At the r2SCAN with spin–orbit coupling level, mobile holes (h⁺) in Bi2Te2S in P2_1/m (remark: The undoped crystal's own electrons and holes change the coefficient by 10 μV/K or more up to 10¹⁹ per cm³ at 300 K, up to 10²⁰ at 600 K and up to 10²¹ at 900 K, and the second set's often at heavier doping and lower temperature too. Those values, of which some even have their sign reversed, hang on the gap, and on giving electrons and holes the same relaxation time. r2SCAN usually makes a gap too narrow. HSE06 gives these bands a gap of 0.18 eV) shows a Seebeck coefficient at 300 K (doping 1e+18 per cm³) of -160 μV/K, a Seebeck coefficient at 300 K (doping 1e+19 per cm³) of 51 μV/K, a Seebeck coefficient at 300 K (doping 1e+20 per cm³) of 236 μV/K and a Seebeck coefficient at 300 K (doping 1e+21 per cm³) of 62 μV/K.
According to r2SCAN with spin–orbit coupling, conduction electrons in SnIrS in P2_1/c (remark: The undoped crystal's own electrons and holes change the coefficient by 10 μV/K or more up to 10¹⁹ per cm³ at 600 K and up to 10²⁰ at 900 K, and the second set's often at heavier doping and lower temperature too. Those values, of which some even have their sign reversed, hang on the gap, and on giving electrons and holes the same relaxation time. r2SCAN usually makes a gap too narrow. HSE06 gives these bands a gap of 0.70 eV) has a Seebeck coefficient at 300 K (doping 1e+18 per cm³) of -502 μV/K, a Seebeck coefficient at 300 K (doping 1e+19 per cm³) of -317 μV/K, a Seebeck coefficient at 300 K (doping 1e+20 per cm³) of -167 μV/K and a Seebeck coefficient at 300 K (doping 1e+21 per cm³) of -61 μV/K.
According to r2SCAN with spin–orbit coupling, mobile holes (h⁺) in InSbS in Cm (remark: The undoped crystal's own electrons and holes change the coefficient by 10 μV/K or more up to 10¹⁸ per cm³ at 900 K, and the second set's often at heavier doping and lower temperature too. Those values hang on the gap, and on giving electrons and holes the same relaxation time. r2SCAN usually makes a gap too narrow. HSE06 gives these bands a gap of 1.22 eV) has a Seebeck coefficient at 300 K (doping 1e+18 per cm³) of 512 μV/K, a Seebeck coefficient at 300 K (doping 1e+19 per cm³) of 314 μV/K, a Seebeck coefficient at 300 K (doping 1e+20 per cm³) of 125 μV/K and a Seebeck coefficient at 300 K (doping 1e+21 per cm³) of 28 μV/K.
At the r2SCAN with spin–orbit coupling level, conduction electrons in In2Te2S in Imm2 shows a Seebeck coefficient at 300 K (doping 1e+18 per cm³) of -265 μV/K, a Seebeck coefficient at 300 K (doping 1e+19 per cm³) of -108 μV/K, a Seebeck coefficient at 300 K (doping 1e+20 per cm³) of -92 μV/K and a Seebeck coefficient at 300 K (doping 1e+21 per cm³) of -37 μV/K.
At the r2SCAN with spin–orbit coupling level, mobile holes (h⁺) in ZnC4O4·2H2O in C2/c (remark: The holes are so heavy that they may hop rather than move in bands, which the calculation assumes) shows a Seebeck coefficient at 300 K (doping 1e+18 per cm³) of 752 μV/K, a Seebeck coefficient at 300 K (doping 1e+19 per cm³) of 553 μV/K, a Seebeck coefficient at 300 K (doping 1e+20 per cm³) of 356 μV/K and a Seebeck coefficient at 300 K (doping 1e+21 per cm³) of 160 μV/K.
According to r2SCAN with spin–orbit coupling, conduction electrons in BaAlGeF in P4/nmm (remark: The undoped crystal's own electrons and holes change the coefficient by 10 μV/K or more up to 10²⁰ per cm³ at 300 K, up to 10²⁰ at 600 K and up to 10²⁰ at 900 K, and the second set's often at heavier doping and lower temperature too. Those values, of which some even have their sign reversed, hang on the overlap, and on giving electrons and holes the same relaxation time. r2SCAN can close a real gap. HSE06 gives these bands no gap) has a Seebeck coefficient at 300 K (doping 1e+18 per cm³) of 19 μV/K, a Seebeck coefficient at 300 K (doping 1e+19 per cm³) of 18 μV/K, a Seebeck coefficient at 300 K (doping 1e+20 per cm³) of 10 μV/K and a Seebeck coefficient at 300 K (doping 1e+21 per cm³) of -19 μV/K.
At the HSE06 with spin–orbit coupling level, mobile holes (h⁺) in ZnAl2Te3Se in P1 shows a Seebeck coefficient at 300 K (doping 1e+18 per cm³) of 436 μV/K, a Seebeck coefficient at 300 K (doping 1e+19 per cm³) of 249 μV/K, a Seebeck coefficient at 300 K (doping 1e+20 per cm³) of 117 μV/K and a Seebeck coefficient at 300 K (doping 1e+21 per cm³) of 60 μV/K.
At the HSE06 with spin–orbit coupling level, conduction electrons in double perovskite Ba2InSbO6 shows a Seebeck coefficient at 300 K (doping 1e+18 per cm³) of -300 μV/K, a Seebeck coefficient at 300 K (doping 1e+19 per cm³) of -125 μV/K and a Seebeck coefficient at 300 K (doping 1e+20 per cm³) of -32 μV/K.
At the r2SCAN with spin–orbit coupling level, conduction electrons in ZnHfN2 in I-42d shows a Seebeck coefficient at 300 K (doping 1e+18 per cm³) of -438 μV/K, a Seebeck coefficient at 300 K (doping 1e+19 per cm³) of -244 μV/K, a Seebeck coefficient at 300 K (doping 1e+20 per cm³) of -85 μV/K and a Seebeck coefficient at 300 K (doping 1e+21 per cm³) of -29 μV/K.
At the HSE06 with spin–orbit coupling level, mobile holes (h⁺) in BaGeTeO6 in P-31c shows a Seebeck coefficient at 300 K (doping 1e+18 per cm³) of 770 μV/K, a Seebeck coefficient at 300 K (doping 1e+19 per cm³) of 571 μV/K, a Seebeck coefficient at 300 K (doping 1e+20 per cm³) of 373 μV/K and a Seebeck coefficient at 300 K (doping 1e+21 per cm³) of 179 μV/K.
According to HSE06 with spin–orbit coupling, mobile holes (h⁺) in Ca6Se5S in C2/m has a Seebeck coefficient at 300 K (doping 1e+18 per cm³) of 484 μV/K, a Seebeck coefficient at 300 K (doping 1e+19 per cm³) of 288 μV/K, a Seebeck coefficient at 300 K (doping 1e+20 per cm³) of 116 μV/K and a Seebeck coefficient at 300 K (doping 1e+21 per cm³) of 34 μV/K.
According to r2SCAN with spin–orbit coupling, mobile holes (h⁺) in IrP3O9 in P-1 (remark: The holes are so heavy that they may hop rather than move in bands, which the calculation assumes) has a Seebeck coefficient at 300 K (doping 1e+18 per cm³) of 732 μV/K, a Seebeck coefficient at 300 K (doping 1e+19 per cm³) of 534 μV/K, a Seebeck coefficient at 300 K (doping 1e+20 per cm³) of 335 μV/K and a Seebeck coefficient at 300 K (doping 1e+21 per cm³) of 134 μV/K.